DFT results

We ran PBE on C-type gadolinia and found that its net magnetic moment is 0.00 μB/formula unit. When stannite Ag₂SnTe₄Zn is calculated with r²SCAN, the total spin moment per formula unit is 0.00 μB.